Calculations on ordered W0.5Mo0.5 (P4/nmm, no. 129) with r2SCAN yield a mean Bader basin volume (W) of 16.3 Å³ and a mean Bader basin volume (Mo) of 15.2 Å³.
Calculations on alpha-PbO2-type manganese(II) fluoride with r2SCAN+U yield a mean Bader basin volume (Mn) of 10.1 Å³ and a mean Bader basin volume (F) of 14.3 Å³.
With r2SCAN, we obtain for Y3MgAu2 (P4/mmm, no. 123) a mean Bader basin volume (Y) of 18.0 Å³, a mean Bader basin volume (Mg) of 27.8 Å³ and a mean Bader basin volume (Au) of 33.1 Å³.
With r2SCAN+U+rVV10, we obtain for K2MnBr4Cl2 (C2/m, no. 12) a mean Bader basin volume (K) of 21.3 Å³, a mean Bader basin volume (Mn) of 9.2 Å³, a mean Bader basin volume (Br) of 34.5 Å³ and a mean Bader basin volume (Cl) of 29.3 Å³.
With r2SCAN, we obtain for FeRh2 (Cm, no. 8) a mean Bader basin volume (Fe) of 10.6 Å³ and a mean Bader basin volume (Rh) of 14.7 Å³.
Calculations on ScTiCo2 (P4/mmm, no. 123) with r2SCAN yield a mean Bader basin volume (Sc) of 10.0 Å³, a mean Bader basin volume (Ti) of 10.7 Å³ and a mean Bader basin volume (Co) of 18.3 Å³.
Calculations on CuIn2PS2 (I-4m2, no. 119) with r2SCAN yield a mean Bader basin volume (Cu) of 14.6 Å³, a mean Bader basin volume (In) of 20.0 Å³, a mean Bader basin volume (P) of 28.9 Å³ and a mean Bader basin volume (S) of 26.4 Å³.
Calculations on InGaCr2O6 (R3, no. 146) with r2SCAN+U yield a mean Bader basin volume (In) of 11.5 Å³, a mean Bader basin volume (Ga) of 7.4 Å³, a mean Bader basin volume (Cr) of 7.8 Å³ and a mean Bader basin volume (O) of 11.6 Å³.
With r2SCAN, we obtain for CsKTeO3 (P-3m1, no. 164) a mean Bader basin volume (Cs) of 34.7 Å³, a mean Bader basin volume (K) of 19.9 Å³, a mean Bader basin volume (Te) of 24.8 Å³ and a mean Bader basin volume (O) of 18.8 Å³.
Calculations on Mg2CuAuBi2 (Pm, no. 6) with r2SCAN yield a mean Bader basin volume (Mg) of 7.2 Å³, a mean Bader basin volume (Cu) of 21.2 Å³, a mean Bader basin volume (Au) of 32.1 Å³ and a mean Bader basin volume (Bi) of 35.2 Å³.
With r2SCAN, we obtain for Sc5NpN6 (C2/m, no. 12) a mean Bader basin volume (Sc) of 9.0 Å³, a mean Bader basin volume (Np) of 15.9 Å³ and a mean Bader basin volume (N) of 13.9 Å³.
With r2SCAN, we obtain for CaAl2Si2 (P-3m1, no. 164) a mean Bader basin volume (Ca) of 14.3 Å³, a mean Bader basin volume (Al) of 8.3 Å³ and a mean Bader basin volume (Si) of 37.2 Å³.
With r2SCAN, we obtain for CaLa2Ni8Pt (R-3m, no. 166) a mean Bader basin volume (Ca) of 12.4 Å³, a mean Bader basin volume (La) of 19.5 Å³, a mean Bader basin volume (Ni) of 14.0 Å³ and a mean Bader basin volume (Pt) of 21.1 Å³.
Calculations on Ba2Zn2P2O (C2/m, no. 12) with r2SCAN yield a mean Bader basin volume (Ba) of 25.5 Å³, a mean Bader basin volume (Zn) of 13.3 Å³, a mean Bader basin volume (P) of 29.4 Å³ and a mean Bader basin volume (O) of 14.3 Å³.
Calculations on RbMgScCl6 (P-31c) with r2SCAN+rVV10 yield a mean Bader basin volume (Rb) of 28.6 Å³, a mean Bader basin volume (Mg) of 5.5 Å³, a mean Bader basin volume (Sc) of 9.6 Å³ and a mean Bader basin volume (Cl) of 33.0 Å³.
Calculations on Sr4GaSn3 (Pmm2, no. 25) with r2SCAN yield a mean Bader basin volume (Sr) of 22.8 Å³, a mean Bader basin volume (Ga) of 40.7 Å³ and a mean Bader basin volume (Sn) of 46.8 Å³.
With r2SCAN+rVV10, we obtain for Ba5PbS6 (C2/m) a mean Bader basin volume (Ba) of 27.4 Å³, a mean Bader basin volume (Pb) of 27.2 Å³ and a mean Bader basin volume (S) of 35.7 Å³.
Calculations on Y3Co7Ga2 (R-3m, no. 166) with r2SCAN yield a mean Bader basin volume (Y) of 14.7 Å³, a mean Bader basin volume (Co) of 15.4 Å³ and a mean Bader basin volume (Ga) of 14.9 Å³.
With r2SCAN, we obtain for SrThNb2O8 (I-4) a mean Bader basin volume (Sr) of 15.4 Å³, a mean Bader basin volume (Th) of 17.1 Å³, a mean Bader basin volume (Nb) of 10.2 Å³ and a mean Bader basin volume (O) of 14.2 Å³.
Calculations on Y2Ga2Al (P4/mbm) with r2SCAN yield a mean Bader basin volume (Y) of 16.9 Å³, a mean Bader basin volume (Ga) of 26.5 Å³ and a mean Bader basin volume (Al) of 21.8 Å³.
With r2SCAN, we obtain for La2Zn3Ga (Fmmm, no. 69) a mean Bader basin volume (La) of 23.9 Å³, a mean Bader basin volume (Zn) of 22.0 Å³ and a mean Bader basin volume (Ga) of 25.7 Å³.
Calculations on NaMn(AsO4)(CO3) (P21, no. 4) with r2SCAN+U yield a mean Bader basin volume (Na) of 9.4 Å³, a mean Bader basin volume (Mn) of 6.9 Å³, a mean Bader basin volume (C) of 3.4 Å³, a mean Bader basin volume (As) of 7.7 Å³ and a mean Bader basin volume (O) of 16.1 Å³.
With r2SCAN, we obtain for Ag9Zn2Al (P4/mmm, no. 123) a mean Bader basin volume (Ag) of 17.6 Å³, a mean Bader basin volume (Zn) of 13.8 Å³ and a mean Bader basin volume (Al) of 11.9 Å³.
With r2SCAN, we obtain for ZrCo2Ga3 (P6/mmm, no. 191) a mean Bader basin volume (Zr) of 15.5 Å³, a mean Bader basin volume (Co) of 13.6 Å³ and a mean Bader basin volume (Ga) of 14.4 Å³.
With r2SCAN+rVV10, we obtain for Fr2RbTaPo4 (I-42m, no. 121) a mean Bader basin volume (Fr) of 46.5 Å³, a mean Bader basin volume (Rb) of 32.7 Å³, a mean Bader basin volume (Ta) of 21.1 Å³ and a mean Bader basin volume (Po) of 61.0 Å³.
With r2SCAN, we obtain for LaY2Al (P4/mmm, no. 123) a mean Bader basin volume (La) of 38.0 Å³, a mean Bader basin volume (Y) of 22.8 Å³ and a mean Bader basin volume (Al) of 34.0 Å³.
With r2SCAN, we obtain for MoPt2Si3 (Pmc21, no. 26) a mean Bader basin volume (Mo) of 14.7 Å³, a mean Bader basin volume (Pt) of 19.7 Å³ and a mean Bader basin volume (Si) of 11.4 Å³.
Calculations on La4Ag3Ga2 (P-3m1, no. 164) with r2SCAN yield a mean Bader basin volume (La) of 24.8 Å³, a mean Bader basin volume (Ag) of 26.3 Å³ and a mean Bader basin volume (Ga) of 28.1 Å³.
With r2SCAN, we obtain for Ca3In4Ge2 (P-62m, no. 189) a mean Bader basin volume (Ca) of 15.2 Å³, a mean Bader basin volume (In) of 28.6 Å³ and a mean Bader basin volume (Ge) of 33.7 Å³.
Calculations on Nb3VS8 (R-3m, no. 166) with r2SCAN+rVV10 yield a mean Bader basin volume (Nb) of 11.9 Å³, a mean Bader basin volume (V) of 9.3 Å³ and a mean Bader basin volume (S) of 24.0 Å³.
With r2SCAN+rVV10, we obtain for Sr4Bi2S (Cmce, no. 64) a mean Bader basin volume (Sr) of 22.8 Å³, a mean Bader basin volume (Bi) of 69.5 Å³ and a mean Bader basin volume (S) of 32.2 Å³.
Calculations on MoO3 (molybdenum(VI) oxide) (Pc, no. 7) with r2SCAN+rVV10 yield a mean Bader basin volume (Mo) of 9.4 Å³ and a mean Bader basin volume (O) of 13.8 Å³.